| Compound | Symmetry | Theory | Result |
|---|---|---|---|
| antifluorite Mg2Ge | Fm-3m | PBE | cell volume V (Z = 4) 263.8 Å³ |
| monoclinic Mo3GaN5 | Cm | r2SCAN | cell volume V 1119 Å³; number of atoms in the cell 108 |
| (C2H6)(CH4)(HCl)2(PClF2) | P1 | r²SCAN+rVV10 | cell volume V 273.4 Å³; number of formula units Z 1 |
| trigonal Si2GeSn | P3m1 | PBEsol | cell volume V (4 atoms) 96.25 Å³ |
| rhombohedral Al3InO6 | R-3 | AM05 | cell volume V (hexagonal axes) 307.8 Å³; number of formula units Z 3 |
| zinc-blende cadmium selenide | F-43m | LDA | cell volume V 220.3 Å³; number of atoms in the cell 8 |
| NaMn2Te3 | P63/mmc | r2SCAN | cell volume V 319.1 Å³; number of formula units Z 2 |
| fcc Ir | Fm-3m | LDA | cell volume V 55.08 Å³; number of atoms in the cell 4; volume per atom 13.77 Å³ |